formula	space group	case	measured	functional	remark	calculated electronic band gap [eV]
TiSiS	P4/nmm, no. 129	-	-	HSE06	-	0.00
HgRu(SO$_{4}$)$_{2}$	P$\bar{1}$, no. 2	-	-	r²SCAN	-	0.43
MnAlCrO4	Imma	-	-	HSE06	-	3.78
Mg3B7O13Cl	F-43c	-	-	HSE06	-	7.98
Ga$_{2}$AlAs$_{3}$	I$\bar{4}$m2, no. 119	-	-	PBEsol+D3	-	0.87
Ca$_{2}$FeGeO$_{6}$	P2$_{1}$/c, no. 14	-	-	r²SCAN	-	0.61
Cs3As4P3	R3	-	-	DD-r²SCANH with spin-orbit coupling	-	2.06
Sr$_{3}$Sn$_{2}$S$_{7}$	Pbam, no. 55	-	-	G0W0 with spin-orbit coupling	-	1.61
tetragonal GaNaTe2	P-4m2	-	-	PBE0	-	1.79
BaPdIn$_{2}$Sn	I4mm, no. 107	-	-	r²SCAN	-	0.00
IrAsTe	Pca2$_{1}$, no. 29	-	-	HSE06	-	1.40
orthorhombic perovskite praseodymium gallate	-	-	-	HSE06	4f levels left out	5.52
Li$_{4}$HgS$_{3}$	Cc, no. 9	-	-	HSEsol	-	2.99
Pd$_{5}$Ni$_{7}$	Cmmm, no. 65	on the lattice of Co5Ni7	-	HSE06	doubtful: the cell isn't fully relaxed	0.00
nickel tungstate (NiWO$_{4}$)	P2/c, no. 13	-0.75% biaxial strain in the (010) plane	unstrained NiWO4 (wolframite, P2/c): band gap 2.97 eV	r²SCAN+rVV10	not the ground state	1.68
NiMnS$_{4}$	Imma, no. 74	-	-	r²SCAN	-	0.00